| Formula | Symmetry | Theory | Result |
|---|---|---|---|
| orthorhombic GaIn<sub>5</sub>P<sub>4</sub>Sb<sub>2</sub> | C222, no. 21 | r²SCAN | unit cell volume (Z = 2) 662.0 Å³ |
| triclinic SnGe<sub>2</sub>Si<sub>7</sub> | P1, no. 1 | GGA-PBE | conventional cell volume 223.6 Å³; number of formula units Z 1; volume per atom 22.36 Å³ |